[r2SCAN+rVV10] CuInNpSe3 (Cmcm): electrons per atom (filled shells, Cu 3d) = 9.7, band centre from the valence band top (filled shells, Cu 3d) = -2.40 eV, electrons per atom (filled shells, In 5s) = 1.9, band centre from the valence band top (filled shells, In 5s) = -3.12 eV, electrons per atom (filled shells, In 5p) = 1.0, electrons per atom (filled shells, Np 6d) = 2.4
[r2SCAN] half-Heusler TaCoSn: electrons per atom (filled shells, Sn 5p) = 3.1, band centre from the valence band top (filled shells, Sn 5p) = -2.76 eV
[r2SCAN+U] Ho2NiB4O10 (P21/c): electrons per atom (filled shells, O 2p) = 4.9, band centre from the valence band top (filled shells, O 2p) = -3.53 eV
[r2SCAN] Sr3Cu3Zn (Cmcm): electrons per atom (filled shells, Cu 3d) = 9.9, band centre from the Fermi level (filled shells, Cu 3d) = -2.94 eV, electrons per atom (filled shells, Zn 3d) = 10, band centre from the Fermi level (filled shells, Zn 3d) = -7.28 eV
[r2SCAN] CrPaSe4 (C2/c): electrons per atom (filled shells, Cr 3d) = 4.7, band centre from the valence band top (filled shells, Cr 3d) = -2.33 eV, electrons per atom (filled shells, Pa 6d) = 2.7, electrons per atom (filled shells, Pa 5f) = 1.7, band centre from the valence band top (filled shells, Pa 5f) = -1.54 eV, electrons per atom (filled shells, Se 4p) = 4.4
[r2SCAN] Ce(AsO4)Cl (C2/m): electrons per atom (filled shells, As 4p) = 1.1, band centre from the valence band top (filled shells, As 4p) = -4.90 eV, electrons per atom (filled shells, O 2p) = 4.8, band centre from the valence band top (filled shells, O 2p) = -2.54 eV, electrons per atom (filled shells, Cl 3p) = 5.3, band centre from the valence band top (filled shells, Cl 3p) = -0.99 eV
[r2SCAN+rVV10] C24H30O18P6Tb2 (P-1): electrons per atom (filled shells, P 3p) = 1.3, band centre from the valence band top (filled shells, P 3p) = -6.00 eV, electrons per atom (filled shells, O 2p) = 5.0, band centre from the valence band top (filled shells, O 2p) = -3.79 eV
[r2SCAN] TiCu4Au (F-43m): electrons per atom (filled shells, Ti 3d) = 2.9, band centre from the Fermi level (filled shells, Ti 3d) = -2.11 eV, electrons per atom (filled shells, Cu 3d) = 9.7, band centre from the Fermi level (filled shells, Cu 3d) = -3.22 eV, electrons per atom (filled shells, Au 5d) = 9.6, band centre from the Fermi level (filled shells, Au 5d) = -5.19 eV
[r2SCAN] Ca2LaGeN (P4/mmm): electrons per atom (filled shells, La 5d) = 2.0, band centre from the Fermi level (filled shells, La 5d) = -2.17 eV, electrons per atom (filled shells, La 4f) = 0.2, band centre from the Fermi level (filled shells, La 4f) = -1.76 eV, electrons per atom (filled shells, Ge 4s) = 1.6, band centre from the Fermi level (filled shells, Ge 4s) = -7.60 eV
[r2SCAN+rVV10] C4H14Cl2N2Pd (P21/c): electrons per atom (filled shells, N 2p) = 3.6, band centre from the valence band top (filled shells, N 2p) = -5.62 eV, electrons per atom (filled shells, H 1s) = 0.7, band centre from the valence band top (filled shells, H 1s) = -5.58 eV, electrons per atom (filled shells, Pd 4d) = 8.8, band centre from the valence band top (filled shells, Pd 4d) = -1.28 eV
[r2SCAN+rVV10] Rb3Bi2ScS6 (C2/m): electrons per atom (filled shells, Rb 4p) = 6.0, band centre from the valence band top (filled shells, Rb 4p) = -10.66 eV, electrons per atom (filled shells, Bi 6s) = 2.0, band centre from the valence band top (filled shells, Bi 6s) = -9.63 eV, electrons per atom (filled shells, Bi 6p) = 2.1, electrons per atom (filled shells, Sc 3d) = 1.5
[r2SCAN+rVV10] RbSrLaBr6 (P-31c): electrons per atom (filled shells, Rb 4p) = 6.0, band centre from the valence band top (filled shells, Rb 4p) = -8.68 eV, electrons per atom (filled shells, La 5d) = 1.6, electrons per atom (filled shells, La 4f) = 0.2, band centre from the valence band top (filled shells, La 4f) = -0.49 eV, electrons per atom (filled shells, Br 4p) = 5.6
[r2SCAN+rVV10] CsLiB2Br8 (R-3): electrons per atom (filled shells, Cs 5p) = 6.0, band centre from the valence band top (filled shells, Cs 5p) = -6.34 eV, electrons per atom (filled shells, B 2p) = 2.2, electrons per atom (filled shells, Br 4p) = 5.3, band centre from the valence band top (filled shells, Br 4p) = -1.56 eV
[r2SCAN] Sc2Al3Ge (R-3m): electrons per atom (filled shells, Ge 4p) = 3.1, band centre from the Fermi level (filled shells, Ge 4p) = -4.04 eV
[r2SCAN+rVV10] C12H12CoN8 (P21/c): electrons per atom (filled shells, H 1s) = 0.6, band centre from the valence band top (filled shells, H 1s) = -7.08 eV
[r2SCAN+rVV10] Sr4As2Te (Fd-3m): electrons per atom (filled shells, As 4s) = 1.8, band centre from the valence band top (filled shells, As 4s) = -8.64 eV, electrons per atom (filled shells, As 4p) = 5.0, band centre from the valence band top (filled shells, As 4p) = -0.51 eV, electrons per atom (filled shells, Te 5s) = 1.8, band centre from the valence band top (filled shells, Te 5s) = -9.90 eV
[r2SCAN] Sc2IrAuC (P4/mmm): electrons per atom (filled shells, C 2p) = 3.4, band centre from the Fermi level (filled shells, C 2p) = -4.65 eV
[r2SCAN+U] V2P2O7 (C2/m): electrons per atom (filled shells, V 3d) = 3.4, band centre from the valence band top (filled shells, V 3d) = -0.72 eV, electrons per atom (filled shells, P 3p) = 0.9, band centre from the valence band top (filled shells, P 3p) = -7.98 eV, electrons per atom (filled shells, O 2p) = 4.9, band centre from the valence band top (filled shells, O 2p) = -5.77 eV
[r2SCAN] MgCo8 (I4/mmm): electrons per atom (filled shells, Co 3d) = 7.8, band centre from the Fermi level (filled shells, Co 3d) = -2.75 eV
[r2SCAN] MgZnRhO4 (Imma): electrons per atom (filled shells, Zn 3d) = 9.9, band centre from the Fermi level (filled shells, Zn 3d) = -5.36 eV, electrons per atom (filled shells, Rh 4d) = 7.0, band centre from the Fermi level (filled shells, Rh 4d) = -3.40 eV, electrons per atom (filled shells, O 2p) = 5.1, band centre from the Fermi level (filled shells, O 2p) = -3.84 eV
[r2SCAN] Ca3In4Ge2 (P-62m): electrons per atom (filled shells, Ge 4p) = 3.5, band centre from the Fermi level (filled shells, Ge 4p) = -2.49 eV
[r2SCAN] NaAlH3BP2O10 (C2/c): electrons per atom (filled shells, Al 3p) = 0.7, band centre from the valence band top (filled shells, Al 3p) = -4.91 eV, electrons per atom (filled shells, H 1s) = 0.4, band centre from the valence band top (filled shells, H 1s) = -6.72 eV, electrons per atom (filled shells, B 2p) = 1.1, band centre from the valence band top (filled shells, B 2p) = -6.29 eV
[r2SCAN] Mg4Pt15In (P4/mmm): electrons per atom (filled shells, Pt 5d) = 9.0, band centre from the Fermi level (filled shells, Pt 5d) = -3.28 eV, electrons per atom (filled shells, In 5s) = 1.2, band centre from the Fermi level (filled shells, In 5s) = -6.29 eV, electrons per atom (filled shells, In 5p) = 2.1, band centre from the Fermi level (filled shells, In 5p) = -4.73 eV
[r2SCAN] BiHfZrO6 (Cmm2): electrons per atom (filled shells, Zr 4d) = 1.7, band centre from the valence band top (filled shells, Zr 4d) = -3.98 eV, electrons per atom (filled shells, O 2p) = 5.0, band centre from the valence band top (filled shells, O 2p) = -3.10 eV